K2NiF4-type barium orthostannate (wavelength: 248, thickness: 2000, diameter: 50, bias: 3, gap: HSE06, bands: semilocal) was studied in a photodiode's simulation (drift-diffusion, with HSE06's gap and AMSET on r2SCAN's bands), where its photodiode 3 dB bandwidth equals 3.37 GHz, its photodiode quantum efficiency (QE) at 248 nm equals 100 %, its bandwidth-efficiency product equals 3.37 GHz and its photocurrent density at saturation equals 481.6 A/cm². GeSe2 (I-42d) was studied in a photodiode's simulation (drift-diffusion, with HSE06's gap and AMSET on r2SCAN's bands), where its photodiode 3 dB bandwidth equals 3.57 GHz, its bandwidth-efficiency product equals 3.57 GHz, its photocurrent density at saturation equals 269.4 A/cm² and its photodiode quantum efficiency (QE) at 213 nm equals 100 %. spinel CdGa2O4 (Fd-3m) (wavelength: 266, thickness: 1200, diameter: 40, bias: 3, gap: HSE06, bands: semilocal) was studied in a photodiode's simulation (drift-diffusion, with HSE06's gap and AMSET on r2SCAN's bands), where its photodiode 3 dB bandwidth equals 21.37 GHz, its photodiode quantum efficiency (QE) at 266 nm equals 100 %, its bandwidth-efficiency product equals 21.37 GHz and its photocurrent density at saturation equals 2621.3 A/cm². Bi2OS2 (P4/nmm) was studied in a photodiode's simulation (drift-diffusion, with HSE06's gap and AMSET on r2SCAN's bands), where its photodiode 3 dB bandwidth equals 4.09 GHz, its bandwidth-efficiency product equals 4.09 GHz, its photocurrent density at saturation equals 5855.1 A/cm² and its photodiode quantum efficiency (QE) at 430 nm equals 100 %.